Computed values

DFT-PBE gives monoclinic ScNbVMo [Pm] a cell volume V (Z = 1) of 68.27 Å³. DFT-PBEsol gives cubic LiCu₃O₂ [Pn3̄m] a unit cell volume of 124.7 Å³, a number of atoms in the cell of 12 and a volume per atom of 10.39 Å³. MACE-MPA-0 (machine-learned potential) gives monoclinic Ti₈C₂N [C2/m] a unit cell volume of 301.3 Å³ and a number of atoms in the cell of 22. DFT-r2SCAN gives tetragonal MnFe₂Pt₉ [P4/mmm] (remark: not the ground state) a volume of the unit cell of 177.6 Å³ and a number of formula units Z of 1.